Simulation summary

With DFT (r2SCAN), we obtain for Al3 Co4 Ti1 in No. 139 a spin polarization of the current (negative for minority spin) of 0.00 %, a minimum plasma energy ħω_p over all directions of 0.77 eV, a highest Drude plasma frequency along any direction of 4.74 eV, a resistivity–MFP product of 17.3 10⁻¹⁶ Ω m², a (ρλ)_min (best transport axis) of 11.7 10⁻¹⁶ Ω m² and a product of bulk resistivity and mean free path along the least favourable axis of 379.5 10⁻¹⁶ Ω m². Calculations on BiSnSe2 in P4/mmm with r²SCAN+rVV10 yield a spin polarization of the current (negative for minority spin) of 0.00 %, an rms electron velocity at the Fermi level of 7.35 10⁵ m/s, a minimum plasma energy ħω_p over all directions of 5.28 eV, a resistivity–MFP product of 14.0 10⁻¹⁶ Ω m², a (ρλ)_min (best transport axis) of 13.1 10⁻¹⁶ Ω m² and a product of bulk resistivity and mean free path along the least favourable axis of 14.4 10⁻¹⁶ Ω m². Calculations on Cd4 Nb1 in No. 139 with DFT (r2SCAN) yield a spin polarization of the current (negative for minority spin) of 0.00 %, a minimum plasma energy ħω_p over all directions of 4.94 eV, a highest Drude plasma frequency along any direction of 5.35 eV, a resistivity–MFP product of 14.4 10⁻¹⁶ Ω m², a (ρλ)_min (best transport axis) of 14.3 10⁻¹⁶ Ω m² and a product of bulk resistivity and mean free path along the least favourable axis of 14.6 10⁻¹⁶ Ω m².